| Formula | Space group | Case | Functional | Result |
|---|---|---|---|---|
| MgCd2BeS4 | C2221 | Cl on S's site | the study of a defect in HSE06 (with r2SCAN's lattice and size correction) | E<sub>A</sub> − E<sub>VBM</sub> of the defect (HSE06) 2.78 eV; depth of the deepest CTL from the closest band edge (HSE06 hybrid functional) 0.54 eV; HSE06 depth of the Cl donor level below the CBM 0.54 eV |
| Bi<sub>3</sub>B<sub>5</sub>O<sub>12</sub> | Pnma | point defect Si<sub>B</sub> | the study of a defect in HSE06 (with r2SCAN+rVV10's lattice and size correction) | E<sub>A</sub> − E<sub>VBM</sub> of the defect (HSE06) 4.34 eV; depth of the deepest CTL from the closest band edge (HSE06 hybrid functional) 0.76 eV; HSE06 depth of the Si donor level below the CBM 0.76 eV |